Within r²SCAN, Ni6InSi (P4/mmm) is found to have a worst-axis resistivity scaling figure of merit ρ0 × λ of 32.6 ×10⁻¹⁶ Ω m².
Within r²SCAN, ZrRhIn2 (Cmcm) is found to have a worst-axis resistivity scaling figure of merit ρ0 × λ of 50.5 ×10⁻¹⁶ Ω m².
Ag3Br4 (I41/amd) was studied in r2SCAN+rVV10, where its worst-axis resistivity scaling figure of merit ρ0 × λ equals 405 ×10⁻¹⁶ Ω m².
Sc3Ni8Pd (R3m) was studied in r²SCAN, where its worst-axis resistivity scaling figure of merit ρ0 × λ equals 17.7 ×10⁻¹⁶ Ω m² and its degree of spin polarization of the current equals 8 %.
Y2AuSn (Amm2) was studied in r²SCAN, where its worst-axis resistivity scaling figure of merit ρ0 × λ equals 54.3 ×10⁻¹⁶ Ω m².
Within r²SCAN, La2Ir3PdSb4 (P-4m2) is found to have a worst-axis resistivity scaling figure of merit ρ0 × λ of 34.6 ×10⁻¹⁶ Ω m².
Ta5Ni4As4 (I4/m) was studied in r²SCAN, where its worst-axis resistivity scaling figure of merit ρ0 × λ equals 26.9 ×10⁻¹⁶ Ω m².
Within r²SCAN, Ca2Rh3Al (R-3m) is found to have a worst-axis resistivity scaling figure of merit ρ0 × λ of 17.5 ×10⁻¹⁶ Ω m².
AgSn2Bi (P4/mmm) was studied in r2SCAN+rVV10, where its worst-axis resistivity scaling figure of merit ρ0 × λ equals 11.0 ×10⁻¹⁶ Ω m².
Mg3Pd2As2 (Pbcm) was studied in r²SCAN, where its worst-axis resistivity scaling figure of merit ρ0 × λ equals 76.9 ×10⁻¹⁶ Ω m².
Ba8Pd4Pt (R-3m) was studied in r²SCAN, where its worst-axis resistivity scaling figure of merit ρ0 × λ equals 47.8 ×10⁻¹⁶ Ω m² and its degree of spin polarization of the current equals -30 %.
Mg3Au2Bi (P4/mmm) was studied in r²SCAN, where its worst-axis resistivity scaling figure of merit ρ0 × λ equals 14.6 ×10⁻¹⁶ Ω m².